Ga₂SeS₂ in Imm2; r2SCAN + SOC (remark: The undoped crystal's own electrons and holes change the coefficient by 10 μV/K or more up to 10¹⁸ per cm³ at 900 K, and the second set's often at heavier doping and lower temperature too. Those values hang on the gap, and on giving electrons and holes the same relaxation time. r2SCAN usually makes a gap too narrow. HSE06 gives these bands a gap of 1.66 eV); undoped Seebeck coefficient with scattering by density of states (600 K) -925 μV/K; undoped Seebeck coefficient with scattering by density of states (900 K) -612 μV/K
TaRu3, (0001) film, about 9 Å thick, with Co for the outermost Ru; DFT-r2SCAN; calculated band gap 0.00 eV
CaAl₃ in R3̄m, (101̄1) facet; DFT-r2SCAN; work function 3.07 eV
KBeP in C2/m; DFT-r2SCAN; mean electron mass 0.98 m_e
Fe₇Al₈ in P4/mmm; DFT-PBEsol; bulk modulus 164 GPa
La₂Pt₆ZnP in Pmmn; DFT-r2SCAN; plasma frequency 3.04 eV; rms Fermi velocity 3.59 ×10⁵ m/s; resistivity times mean free path 21.0 ×10⁻¹⁶ Ω m²; lowest plasma frequency 2.81 eV; highest plasma frequency 3.21 eV; resistivity times mean free path along best axis 20.1 ×10⁻¹⁶ Ω m²
NbZrW₂C₄ in Imma, Imma chemical order, 62% hetero-pairs; DFT-r2SCAN; density 11.20 g/cm³; mean distance to the nearest neighbour 2.219 Å; lattice constant a 6.314 Å; lattice constant b 8.933 Å; lattice constant c 6.310 Å
Rb2HgO2 in I4/mmm; DFT-r2SCAN (remark: without LO-TO splitting); top optical phonon 616 cm-1
Sr₂Zn₃AlGe₄ in P4̄m2; DFT-r2SCAN; unscreened plasma energy of free electrons 4.95 eV; least unscreened plasma energy over polarisations 0.83 eV; lowest plasmon 13.75 eV; sunlight absorbed by an opaque piece 43 %; daylight through a 10 nm film 20 %; width of hyperbolic range 0.89 eV
Sr₂FeAsO₆ in Fm3̄m; r2SCAN+U; mean on site force constant (Sr) 117 N/m; mean on site force constant (Fe) 229 N/m; mean on site force constant (As) 492 N/m; mean on site force constant (O) 186 N/m
TiSiO4 in Pnc2; DFT-PBEsol; lowest optical phonon at the zone centre (negative if imaginary) 176.7 cm⁻¹; mean electronic relative permittivity 5.641; long-wavelength refractive index (mean over directions) 2.375
cadmoindite (cadmium indium sulfide), conduction-band electrons; r2SCAN + SOC; Seebeck coefficient at 300 K (doping 1e+18 per cm³) -248 μV/K; Seebeck coefficient at 300 K (doping 1e+19 per cm³) -90 μV/K; Seebeck coefficient at 300 K (doping 1e+20 per cm³) -24 μV/K